Calculations on RbF (100) on an AlInP2 (100) [zincblende (110)] substrate, coincidence cell 2 with r2SCAN+rVV10 yield a work of separation of 0.400 J/m², a shortest distance across of 2.19 Å and an interface dipole of -2.76 eV.